Simulation summary

| formula | space group | method | conventional cell volume (16 atoms) [Å³] |
|---|---|---|---|
| Ag₂HgSe₂SiTe₂ | C2 | HSE | 462.9 |